Computed values

DFT (PBEsol) predicts that WF₃ (No. 167) has a unit cell volume (hexagonal axes, 24 atoms) of 378.0 Å³.
r2SCAN+rVV10 gives PbFCl-type LaSeF (P4/nmm) a unit cell volume (6 atoms) of 122.2 Å³.
DFT (r2SCAN) predicts that Al6N2P3As (Cm) has a unit cell volume (24 atoms) of 402.1 Å³.
DFT (PBEsol) gives CrTi₂HfC₄ (No. 8) a unit cell volume (Z = 2) of 160.8 Å³.
DFT (PBEsol) predicts that FeO (Fm-3m) has a unit cell volume of 77.37 Å³ and a number of atoms in the cell of 8.
PBE+U gives K₂Sb₂Ni₂O₇ (No. 164) a unit cell volume (13 atoms) of 242.8 Å³.
DFT (r2SCAN) predicts that FeCo₄Al (No. 12) has a unit cell volume (12 atoms) of 137.0 Å³ and a volume per atom of 11.42 Å³.
PET-OMat-S (machine-learned potential) predicts that W₅Ru (No. 65) has a unit cell volume (12 atoms) of 190.6 Å³.
DFT (r2SCAN) predicts that TiTaAg₂ (No. 187) has a unit cell volume of 68.99 Å³ and a number of atoms in the cell of 4.
r2SCAN+rVV10 predicts that InNbRuS5 (I-4) has a unit cell volume (Z = 16) of 2534 Å³.
GFN1-xTB (tight binding) predicts that NiSi (No. 225) has a unit cell volume (Z = 4) of 116.0 Å³ and a volume per atom of 14.50 Å³.
DFT (r2SCAN) predicts that Ho₈Ir₂₄B₅ (No. 166) has a unit cell volume (hexagonal axes, 111 atoms) of 1671 Å³.
DFT (r2SCAN) predicts that TaWCN (No. 31) has a unit cell volume (Z = 2) of 83.74 Å³.
DFT (r2SCAN) gives CsTa(BO₃)₂ (No. 160) a unit cell volume (hexagonal axes, Z = 3) of 474.6 Å³.
PET-OMat-S (machine-learned potential) gives CuGaSTe (No. 39) a unit cell volume of 752.6 Å³ and a number of atoms in the cell of 32.
DFT (r2SCAN) gives Mo₃S₃I (No. 148) a unit cell volume (hexagonal axes, 42 atoms) of 877.0 Å³.
DFT (LDA) gives Ti₆AlInN₂ (No. 225) a unit cell volume (40 atoms) of 545.3 Å³.
BEEF-vdW gives VRu₂Si (No. 123) a unit cell volume of 52.37 Å³, a number of formula units Z of 1 and a volume per atom of 13.09 Å³.
vdW-DF3-opt1 gives ZrTi₂Mo (No. 123) a unit cell volume of 69.82 Å³, a number of formula units Z of 1 and a volume per atom of 17.45 Å³.
hybrid DFT (HSE06) gives TaSnSi₂CGe₃ (No. 8) a unit cell volume (16 atoms) of 333.2 Å³ and a volume per atom of 20.83 Å³.
GFN1-xTB (tight binding) predicts that Ti₂SeS (No. 44) has a unit cell volume of 134.1 Å³, a number of formula units Z of 2 and a volume per atom of 16.77 Å³.
DFT (r2SCAN) predicts that Li₅BCH₂ (No. 164) has a unit cell volume of 178.7 Å³ and a number of atoms in the cell of 18.
DFT (PBEsol) gives Na₂VNO₆ (No. 155) a unit cell volume (hexagonal axes, 30 atoms) of 411.3 Å³.
PET-OMat-S (machine-learned potential) predicts that hexagonal close-packed Ge has a unit cell volume (2 atoms) of 38.75 Å³.
hybrid DFT (HSE06) predicts that ZnSiAs₂ (No. 160) has a unit cell volume (hexagonal axes) of 264.0 Å³, a number of atoms in the cell of 12 and a volume per atom of 22.00 Å³.
r2SCAN+rVV10 gives Bi4As2S3 (P-3m1) a unit cell volume (9 atoms) of 237.4 Å³ and a volume per atom of 26.38 Å³.
DFT (PBEsol) predicts that Sn₅Ge₇Si₄ (No. 156) has a unit cell volume (16 atoms) of 407.0 Å³.
WC predicts that PbCaNb2O6 (P4/mmm) has a unit cell volume (10 atoms) of 129.5 Å³.
MACE-MPA-0 (machine-learned potential) predicts that Cd2Sc2AlGaO8 (Pm) has a unit cell volume of 174.2 Å³, a number of atoms in the cell of 14 and a volume per atom of 12.44 Å³.
DFT (r2SCAN) predicts that Zr₆IrCo (No. 139) has a unit cell volume (Z = 2) of 321.8 Å³.
PBE+rVV10L predicts that Sn2SeTe (Amm2) has a unit cell volume (8 atoms) of 233.7 Å³.
rSCAN gives Ba2AsCl (R-3m) a unit cell volume (hexagonal axes) of 439.9 Å³, a number of atoms in the cell of 12 and a volume per atom of 36.66 Å³.